DFT results

1. orthorhombic CdIn₃AsSe₄ (C222₁): HSE06 with spin-orbit coupling where it matters, over all directions average electron effective mass 0.13 m_e
2. Ga2Sn2Se5 (Pna21): r²SCAN+rVV10 average electron effective mass 0.46 m_e
3. triclinic Li₂ZnBr₂I₂ (P1), -1% [010] uniaxial strain: GLLB-SC average electron effective mass 0.50 m_e
4. triclinic C₁₃H₁₇ClN₄O (P1̄): r²SCAN+rVV10 average electron effective mass 12.00 m_e
5. LiUSiO5 (C2/c): r²SCAN+U average electron effective mass 3.90 m_e
6. tetragonal KNaRb₂Se₂ (P4mm): r2SCAN average electron effective mass 0.30 m_e
7. Hg2ZnS3 (Cmc21): r2SCAN average electron effective mass 0.08 m_e
8. triclinic C₁₄H₁₀N₄O₄ (P1̄): r²SCAN+rVV10 average electron effective mass 6.10 m_e